Simulation summary

SrCa2Pd9 (space group R-3m)
functional: r²SCAN
remark: metallic, and in good metals electrons carry most of the heat
bulk over shear modulus: 2.76
longitudinal sound speed: 4.47 km/s
transverse sound speed: 2.21 km/s
mean sound speed: 2.48 km/s
Debye temperature: 279 K
minimum lattice thermal conductivity: 0.70 W/(m K)

Ba4Mn3ZrO12 (space group R-3m)
functional: r2SCAN+U
bulk over shear modulus: 2.00
longitudinal sound speed: 6.01 km/s
transverse sound speed: 3.29 km/s
mean sound speed: 3.67 km/s
Debye temperature: 460 K
minimum lattice thermal conductivity: 1.2 W/(m K)

Mg(BF4)F (space group C2/c)
functional: r²SCAN
bulk over shear modulus: 1.35
longitudinal sound speed: 5.00 km/s
transverse sound speed: 3.05 km/s
mean sound speed: 3.37 km/s
Debye temperature: 443 K
minimum lattice thermal conductivity: 1.2 W/(m K)

Y2Zn5Ge (space group Cmcm)
functional: r²SCAN
remark: metallic, and in good metals electrons carry most of the heat
bulk over shear modulus: 1.51
longitudinal sound speed: 5.02 km/s
transverse sound speed: 2.98 km/s
mean sound speed: 3.30 km/s
Debye temperature: 373 K
minimum lattice thermal conductivity: 0.88 W/(m K)

C14H26Mo2N3NaO17 (space group P1)
functional: r2SCAN+U+rVV10
bulk over shear modulus: 2.15
longitudinal sound speed: 3.94 km/s
transverse sound speed: 2.11 km/s
mean sound speed: 2.36 km/s
Debye temperature: 338 K
minimum lattice thermal conductivity: 1.1 W/(m K)

MnVS4 (space group P2/m)
functional: r2SCAN+rVV10
remark: metallic, and in good metals electrons carry most of the heat
bulk over shear modulus: 1.65
longitudinal sound speed: 4.61 km/s
transverse sound speed: 2.67 km/s
mean sound speed: 2.96 km/s
Debye temperature: 337 K
minimum lattice thermal conductivity: 0.81 W/(m K)

YCo3GeB (space group P6/mmm)
functional: r²SCAN
remark: metallic, and in good metals electrons carry most of the heat
bulk over shear modulus: 1.66
longitudinal sound speed: 6.48 km/s
transverse sound speed: 3.74 km/s
mean sound speed: 4.16 km/s
Debye temperature: 534 K
minimum lattice thermal conductivity: 1.4 W/(m K)

Sc4NiPt2Zn (space group R-3m)
functional: r²SCAN
remark: metallic, and in good metals electrons carry most of the heat
bulk over shear modulus: 3.27
longitudinal sound speed: 4.60 km/s
transverse sound speed: 2.14 km/s
mean sound speed: 2.41 km/s
Debye temperature: 278 K
minimum lattice thermal conductivity: 0.74 W/(m K)

LaAgTa2O7 (space group I-4m2)
functional: r²SCAN
bulk over shear modulus: 3.35
longitudinal sound speed: 4.62 km/s
transverse sound speed: 2.14 km/s
mean sound speed: 2.41 km/s
Debye temperature: 292 K
minimum lattice thermal conductivity: 0.82 W/(m K)

Rh4Ir2Pd (space group R-3m)
functional: r²SCAN
remark: metallic, and in good metals electrons carry most of the heat
bulk over shear modulus: 1.89
longitudinal sound speed: 5.68 km/s
transverse sound speed: 3.16 km/s
mean sound speed: 3.52 km/s
Debye temperature: 435 K
minimum lattice thermal conductivity: 1.1 W/(m K)

Ga2Se3 (space group P6_122)
functional: r2SCAN+rVV10
bulk over shear modulus: 1.65
longitudinal sound speed: 3.68 km/s
transverse sound speed: 2.13 km/s
mean sound speed: 2.36 km/s
Debye temperature: 241 K
minimum lattice thermal conductivity: 0.52 W/(m K)

Sr2Ir2Cu (space group Immm)
functional: r²SCAN
remark: metallic, and in good metals electrons carry most of the heat
bulk over shear modulus: 2.30
longitudinal sound speed: 3.89 km/s
transverse sound speed: 2.04 km/s
mean sound speed: 2.28 km/s
Debye temperature: 241 K
minimum lattice thermal conductivity: 0.56 W/(m K)

LiErW2O8 (space group P2/c)
functional: r²SCAN
bulk over shear modulus: 2.44
longitudinal sound speed: 4.41 km/s
transverse sound speed: 2.27 km/s
mean sound speed: 2.54 km/s
Debye temperature: 331 K
minimum lattice thermal conductivity: 0.95 W/(m K)

LaCo6Zn6 (space group Immm)
functional: r²SCAN
remark: metallic, and in good metals electrons carry most of the heat
bulk over shear modulus: 2.50
longitudinal sound speed: 4.71 km/s
transverse sound speed: 2.41 km/s
mean sound speed: 2.70 km/s
Debye temperature: 333 K
minimum lattice thermal conductivity: 0.91 W/(m K)

SrLaAsS (space group R3m)
functional: r2SCAN+rVV10
bulk over shear modulus: 1.56
longitudinal sound speed: 4.76 km/s
transverse sound speed: 2.79 km/s
mean sound speed: 3.10 km/s
Debye temperature: 301 K
minimum lattice thermal conductivity: 0.61 W/(m K)

La4AsP2N (space group Cmcm)
functional: r2SCAN+rVV10
bulk over shear modulus: 2.03
longitudinal sound speed: 4.55 km/s
transverse sound speed: 2.48 km/s
mean sound speed: 2.77 km/s
Debye temperature: 274 K
minimum lattice thermal conductivity: 0.58 W/(m K)

SrRhPdAl5 (space group Imm2)
functional: r²SCAN
remark: metallic, and in good metals electrons carry most of the heat
bulk over shear modulus: 1.91
longitudinal sound speed: 5.34 km/s
transverse sound speed: 2.97 km/s
mean sound speed: 3.30 km/s
Debye temperature: 370 K
minimum lattice thermal conductivity: 0.89 W/(m K)

CuSc5Te8 (space group F-43m)
functional: r2SCAN+rVV10
bulk over shear modulus: 3.45
longitudinal sound speed: 3.81 km/s
transverse sound speed: 1.74 km/s
mean sound speed: 1.96 km/s
Debye temperature: 188 K
minimum lattice thermal conductivity: 0.42 W/(m K)

Sc3NiIr2 (space group P-3m1)
functional: r²SCAN
remark: metallic, and in good metals electrons carry most of the heat
bulk over shear modulus: 2.72
longitudinal sound speed: 4.84 km/s
transverse sound speed: 2.40 km/s
mean sound speed: 2.70 km/s
Debye temperature: 317 K
minimum lattice thermal conductivity: 0.83 W/(m K)

Sr3Ni4Sn4 (space group I-43m)
functional: r²SCAN
remark: metallic, and in good metals electrons carry most of the heat
bulk over shear modulus: 1.97
longitudinal sound speed: 4.25 km/s
transverse sound speed: 2.34 km/s
mean sound speed: 2.61 km/s
Debye temperature: 275 K
minimum lattice thermal conductivity: 0.63 W/(m K)

CoIr (space group Pmma)
functional: r²SCAN
remark: metallic, and in good metals electrons carry most of the heat
bulk over shear modulus: 2.21
longitudinal sound speed: 5.16 km/s
transverse sound speed: 2.74 km/s
mean sound speed: 3.06 km/s
Debye temperature: 392 K
minimum lattice thermal conductivity: 1.1 W/(m K)

TiNb3Mo (space group Cm)
functional: r²SCAN
remark: metallic, and in good metals electrons carry most of the heat
bulk over shear modulus: 4.00
longitudinal sound speed: 5.37 km/s
transverse sound speed: 2.33 km/s
mean sound speed: 2.63 km/s
Debye temperature: 303 K
minimum lattice thermal conductivity: 0.84 W/(m K)

CoSi4 (space group P3_121)
functional: r²SCAN
remark: metallic, and in good metals electrons carry most of the heat
bulk over shear modulus: 1.66
longitudinal sound speed: 7.60 km/s
transverse sound speed: 4.40 km/s
mean sound speed: 4.88 km/s
Debye temperature: 608 K
minimum lattice thermal conductivity: 1.6 W/(m K)

Sr6Se5S (space group C2/m)
functional: r2SCAN+rVV10
bulk over shear modulus: 1.51
longitudinal sound speed: 4.52 km/s
transverse sound speed: 2.68 km/s
mean sound speed: 2.97 km/s
Debye temperature: 285 K
minimum lattice thermal conductivity: 0.57 W/(m K)